First-principles data

Formula & Symmetry & Method & Remark & Result \\
\hline
AlAsGa$_{4}$P$_{4}$ & I-4m2, tetragonal & LDA & - & cell volume 405.0 Å³; number of atoms in the cell 20 \\
Sc-Mg-Pd-Zn compound ScMg$_{2}$Pd$_{2}$Zn$_{2}$ & C2/m, monoclinic & r2SCAN & - & cell volume (Z = 2) 233.0 Å³ \\
Bi$_{2}$WO$_{6}$ (bismuth tungstate) & Aea2, orthorhombic & PBEsol & - & cell volume (Z = 4) 495.0 Å³ \\
magnesium gold antimonide (MgAuSb) & F-43m, cubic & r2SCAN & - & cell volume 272.0 Å³; number of atoms in the cell 12 \\
lanthanum ruthenium silicide (LaRuSi) & P6$_{3}$/mmc, hexagonal & PET-OMAD-S (machine-learned potential) & - & cell volume (6 atoms) 125.6 Å³ \\
indium gold oxide (InAu$_{7}$O$_{4}$) & C2/m, monoclinic & r2SCAN & - & cell volume 445.9 Å³; number of atoms in the cell 24; volume per atom 18.58 Å³ \\
cubic cesium lead bromide & Pm-3m, cubic & r2SCAN & - & cell volume (5 atoms) 209.3 Å³ \\
gallium bismuth chloride (GaBiCl$_{6}$) & P312, trigonal & r²SCAN+D3(BJ) & - & cell volume 222.2 Å³; number of atoms in the cell 8; volume per atom 27.77 Å³ \\
Th-Hg compound Th$_{2}$Hg & I4/mcm, tetragonal & r2SCAN & - & cell volume 355.7 Å³; number of formula units Z 4 \\
MgO (magnesium oxide) & - & r2SCAN & - & cell volume (8 atoms) 73.79 Å³ \\
AgInTe2 & R3m & LDA & - & cell volume (hexagonal axes, 12 atoms) 313.6 Å³ \\
cadmium mercury sulfide (CdHgS$_{2}$) & R3m, rhombohedral & Stillinger-Weber (force field) & - & cell volume (hexagonal axes) 299.8 Å³; number of formula units Z 3; volume per atom 24.98 Å³ \\
lanthanum bismuth technetium oxide (LaBiTc$_{2}$O$_{10}$) & Pc, monoclinic & r²SCANh & - & cell volume 449.7 Å³; number of atoms in the cell 28 \\
yttrium rhodium hydride (YRhH$_{3}$) & Pm-3m, cubic & PBE & - & cell volume 49.10 Å³; number of atoms in the cell 5; volume per atom 9.820 Å³ \\
Hf-V-Rh compound Hf$_{2}$V$_{3}$Rh & R-3m, rhombohedral & SevenNet-l3i5 (machine-learned potential) & - & cell volume (hexagonal axes) 292.3 Å³; number of atoms in the cell 18 \\
barium strontium copper silicide (BaSrCu$_{2}$Si$_{2}$) & P-3m1, trigonal & N12 & - & cell volume 136.2 Å³; number of formula units Z 1; volume per atom 22.69 Å³ \\
titanium tin oxide (TiSn$_{2}$O$_{6}$) & C222, orthorhombic & SevenNet-l3i5 (machine-learned potential) & - & cell volume 406.6 Å³; number of formula units Z 2; volume per atom 22.59 Å³ \\
Li-Pd-In compound Li$_{2}$PdIn & F-43m, cubic & PBEsol & - & cell volume 250.6 Å³; number of atoms in the cell 16 \\
indium gallium antimonide (In$_{3}$Ga$_{5}$Sb$_{8}$) & R3m, rhombohedral & PET-OMAD-S (machine-learned potential) & - & cell volume (hexagonal axes, 48 atoms) 1478 Å³ \\
MoBr3 & Pmmn & revTPSS & it relaxed far from the starting structure & cell volume 725.3 Å³; number of formula units Z 4; volume per atom 45.33 Å³ \\
Ge$_{5}$S$_{2}$Se$_{3}$ & R-3m, rhombohedral & PBE & - & cell volume (hexagonal axes) 648.6 Å³; number of formula units Z 3 \\
Al$_{7}$As$_{2}$InN$_{5}$P & Pm, monoclinic & HSE06 & - & cell volume 234.8 Å³; number of formula units Z 1 \\
lead hafnium tin oxide (Pb$_{2}$HfSnO$_{6}$) & P4/mmm, tetragonal & PBEsol & - & cell volume 137.5 Å³; number of formula units Z 1; volume per atom 13.75 Å³ \\
Bi$_{2}$La$_{3}$Sb & Immm, orthorhombic & WC & - & cell volume (Z = 2) 418.0 Å³ \\